- MgCo2Ga intermetallic (P4/mmm): r2SCAN meta-GGA states at the Fermi level per eV per atom of its element (Co 3d) 0.64, states at the Fermi level per eV per atom of its element (Ga 4s) 0.010, states at the Fermi level per eV per atom of its element (Ga 4p) 0.17
- Ta2MoSi2 (tantalum molybdenum silicide) (P4/mbm): r2SCAN meta-GGA states at the Fermi level per eV per atom of its element (Ta 5d) 0.65, states at the Fermi level per eV per atom of its element (Mo 4d) 0.94, states at the Fermi level per eV per atom of its element (Si 3p) 0.069
- PaU4O10 (protactinium uranium oxide) (I4/m): r2SCAN+U states at the Fermi level per eV per atom of its element (Pa 6d) 0.009, states at the Fermi level per eV per atom of its element (Pa 5f) 0.30, states at the Fermi level per eV per atom of its element (U 6d) 0.027, states at the Fermi level per eV per atom of its element (U 5f) 0.87, states at the Fermi level per eV per atom of its element (O 2p) 0.016
- YbY2RhPd2Pb3 (Amm2): r2SCAN meta-GGA states at the Fermi level per eV per atom of its element (Yb 5d) 0.52, states at the Fermi level per eV per atom of its element (Yb 4f) 3.47, states at the Fermi level per eV per atom of its element (Y 4d) 0.69, states at the Fermi level per eV per atom of its element (Rh 4d) 0.35, states at the Fermi level per eV per atom of its element (Pd 4d) 0.13, states at the Fermi level per eV per atom of its element (Pb 6s) 0.015
- SrHg2 intermetallic (Imma): r2SCAN meta-GGA states at the Fermi level per eV per atom of its element (Sr 4d) 0.78, states at the Fermi level per eV per atom of its element (Hg 5d) 0.009
- V9GaGe2 (Pmmm): r2SCAN meta-GGA states at the Fermi level per eV per atom of its element (V 3d) 1.45, states at the Fermi level per eV per atom of its element (Ga 4s) 0.021, states at the Fermi level per eV per atom of its element (Ga 4p) 0.30, states at the Fermi level per eV per atom of its element (Ge 4s) 0.018, states at the Fermi level per eV per atom of its element (Ge 4p) 0.18
- PdCr3S6 (palladium chromium sulfide) (R-3): r2SCAN meta-GGA states at the Fermi level per eV per atom of its element (Pd 4d) 0.90, states at the Fermi level per eV per atom of its element (Cr 3d) 0.27, states at the Fermi level per eV per atom of its element (S 3p) 0.30
- LaMg8Ag4 intermetallic (I4/mmm): r2SCAN meta-GGA states at the Fermi level per eV per atom of its element (La 5d) 2.04, states at the Fermi level per eV per atom of its element (La 4f) 0.12, states at the Fermi level per eV per atom of its element (Ag 4d) 0.048
- K3NpV2S6 (potassium neptunium vanadium sulfide) (C2/m): r2SCAN meta-GGA states at the Fermi level per eV per atom of its element (Np 6d) 0.068, states at the Fermi level per eV per atom of its element (Np 5f) 0.57, states at the Fermi level per eV per atom of its element (V 3d) 2.72, states at the Fermi level per eV per atom of its element (S 3p) 0.10
- Y2Rh7P4 (yttrium rhodium phosphide) (Pmn21): r2SCAN meta-GGA states at the Fermi level per eV per atom of its element (Y 4d) 0.38, states at the Fermi level per eV per atom of its element (Rh 4d) 0.55, states at the Fermi level per eV per atom of its element (P 3p) 0.26
- Re3As7 (rhenium arsenide) (Im-3m): r2SCAN meta-GGA states at the Fermi level per eV per atom of its element (Re 5d) 1.10, states at the Fermi level per eV per atom of its element (As 4s) 0.15, states at the Fermi level per eV per atom of its element (As 4p) 0.16
- FeCo (Amm2): r2SCAN meta-GGA states at the Fermi level per eV per atom of its element (Fe 3d) 0.41, states at the Fermi level per eV per atom of its element (Co 3d) 0.49
- Mg2In8Bi intermetallic (P4/mmm): r2SCAN meta-GGA states at the Fermi level per eV per atom of its element (In 5s) 0.14, states at the Fermi level per eV per atom of its element (In 5p) 0.30, states at the Fermi level per eV per atom of its element (Bi 6s) 0.051, states at the Fermi level per eV per atom of its element (Bi 6p) 0.49
- La2NiPt3As4 (lanthanum nickel platinum arsenide) (P-4m2): r2SCAN meta-GGA states at the Fermi level per eV per atom of its element (La 5d) 0.25, states at the Fermi level per eV per atom of its element (La 4f) 0.066, states at the Fermi level per eV per atom of its element (Ni 3d) 0.61, states at the Fermi level per eV per atom of its element (Pt 5d) 0.18, states at the Fermi level per eV per atom of its element (As 4s) 0.022, states at the Fermi level per eV per atom of its element (As 4p) 0.21
- Sr2Sc2Bi2As (strontium scandium bismuth arsenide) (I4/mmm): r2SCAN+rVV10 states at the Fermi level per eV per atom of its element (Sr 4d) 0.54, states at the Fermi level per eV per atom of its element (Sc 3d) 1.71, states at the Fermi level per eV per atom of its element (Bi 6s) 0.018, states at the Fermi level per eV per atom of its element (Bi 6p) 0.063, states at the Fermi level per eV per atom of its element (As 4s) 0.005, states at the Fermi level per eV per atom of its element (As 4p) 0.077
- Hf3ZrNb8 (R3m): r2SCAN meta-GGA states at the Fermi level per eV per atom of its element (Hf 5d) 2.15, states at the Fermi level per eV per atom of its element (Zr 4d) 2.14, states at the Fermi level per eV per atom of its element (Nb 4d) 1.38
- Sc3Hf intermetallic (Imm2): r2SCAN meta-GGA states at the Fermi level per eV per atom of its element (Sc 3d) 0.76, states at the Fermi level per eV per atom of its element (Hf 5d) 0.95
- AlB2-type lutetium diboride (P6/mmm): r2SCAN meta-GGA states at the Fermi level per eV per atom of its element (Lu 5d) 0.50, states at the Fermi level per eV per atom of its element (Lu 4f) 0.011, states at the Fermi level per eV per atom of its element (B 2p) 0.13
- ScCuGe2 (Cmcm): r2SCAN meta-GGA states at the Fermi level per eV per atom of its element (Sc 3d) 0.59, states at the Fermi level per eV per atom of its element (Cu 3d) 0.069, states at the Fermi level per eV per atom of its element (Ge 4s) 0.061, states at the Fermi level per eV per atom of its element (Ge 4p) 0.18
- Sc4Mo2Al3C3 (C2/c): r2SCAN meta-GGA states at the Fermi level per eV per atom of its element (Sc 3d) 0.46, states at the Fermi level per eV per atom of its element (Mo 4d) 0.74, states at the Fermi level per eV per atom of its element (Al 3p) 0.30, states at the Fermi level per eV per atom of its element (C 2p) 0.13
- Sc4SnC2S (P-6m2): r2SCAN meta-GGA states at the Fermi level per eV per atom of its element (Sc 3d) 0.28, states at the Fermi level per eV per atom of its element (Sn 5s) 0.030, states at the Fermi level per eV per atom of its element (Sn 5p) 0.30, states at the Fermi level per eV per atom of its element (C 2p) 0.015, states at the Fermi level per eV per atom of its element (S 3p) 0.015
- Ba6Au5As (barium gold arsenide) (Immm): r2SCAN meta-GGA states at the Fermi level per eV per atom of its element (Ba 5d) 0.90, states at the Fermi level per eV per atom of its element (Au 5d) 0.041, states at the Fermi level per eV per atom of its element (As 4s) 0.021, states at the Fermi level per eV per atom of its element (As 4p) 0.25
- Mn4InSnC2 (manganese indium tin carbide) (P-6m2): r2SCAN meta-GGA states at the Fermi level per eV per atom of its element (Mn 3d) 0.54, states at the Fermi level per eV per atom of its element (In 5s) 0.023, states at the Fermi level per eV per atom of its element (In 5p) 0.16, states at the Fermi level per eV per atom of its element (Sn 5s) 0.10, states at the Fermi level per eV per atom of its element (Sn 5p) 0.26, states at the Fermi level per eV per atom of its element (C 2p) 0.075
- Ti2TeSe (P21/c): r2SCAN meta-GGA states at the Fermi level per eV per atom of its element (Ti 3d) 0.98, states at the Fermi level per eV per atom of its element (Te 5s) 0.005, states at the Fermi level per eV per atom of its element (Te 5p) 0.12, states at the Fermi level per eV per atom of its element (Se 4p) 0.063
- NiRuRh6 intermetallic (P4/mmm): r2SCAN meta-GGA states at the Fermi level per eV per atom of its element (Ni 3d) 1.21, states at the Fermi level per eV per atom of its element (Ru 4d) 0.98, states at the Fermi level per eV per atom of its element (Rh 4d) 0.95
- CaLa2Zn9 intermetallic (R-3m): r2SCAN meta-GGA states at the Fermi level per eV per atom of its element (Ca 3d) 0.62, states at the Fermi level per eV per atom of its element (La 5d) 1.23, states at the Fermi level per eV per atom of its element (La 4f) 0.15, states at the Fermi level per eV per atom of its element (Zn 3d) 0.011
- V4Ru4Rh5 (I4/m): r2SCAN meta-GGA states at the Fermi level per eV per atom of its element (V 3d) 0.88, states at the Fermi level per eV per atom of its element (Ru 4d) 0.91, states at the Fermi level per eV per atom of its element (Rh 4d) 0.48
- Zr5Ga intermetallic (P-62m): r2SCAN meta-GGA states at the Fermi level per eV per atom of its element (Zr 4d) 0.79, states at the Fermi level per eV per atom of its element (Ga 4s) 0.025, states at the Fermi level per eV per atom of its element (Ga 4p) 0.22
- Ti6PtTe2 (P-62m): r2SCAN meta-GGA states at the Fermi level per eV per atom of its element (Ti 3d) 0.81, states at the Fermi level per eV per atom of its element (Pt 5d) 0.15, states at the Fermi level per eV per atom of its element (Te 5s) 0.005, states at the Fermi level per eV per atom of its element (Te 5p) 0.028
- ThCr2Si2-type BaZn2As2: r2SCAN meta-GGA states at the Fermi level per eV per atom of its element (Ba 5d) 0.006, states at the Fermi level per eV per atom of its element (Zn 3d) 0.00, states at the Fermi level per eV per atom of its element (As 4s) 0.00, states at the Fermi level per eV per atom of its element (As 4p) 0.011
- Y2Ni3CuSn4 intermetallic (P-4m2): r2SCAN meta-GGA states at the Fermi level per eV per atom of its element (Y 4d) 0.59, states at the Fermi level per eV per atom of its element (Ni 3d) 0.42, states at the Fermi level per eV per atom of its element (Cu 3d) 0.093, states at the Fermi level per eV per atom of its element (Sn 5s) 0.030, states at the Fermi level per eV per atom of its element (Sn 5p) 0.28
- WMo4Al (C2/m): r2SCAN meta-GGA states at the Fermi level per eV per atom of its element (W 5d) 0.41, states at the Fermi level per eV per atom of its element (Mo 4d) 0.51, states at the Fermi level per eV per atom of its element (Al 3p) 0.17